DFT results

Within DFT (LDA), triclinic Ag₄Pb₂S₂SeTe₃ in P1, triclinic is found to have a unit cell volume of 341.3 Å³ and a number of formula units Z of 1.
Within SCAN+rVV10, triclinic C₁₂H₁₆Cl₂CuN₄O₈ in P-1, triclinic is found to have a unit cell volume (43 atoms) of 397.6 Å³.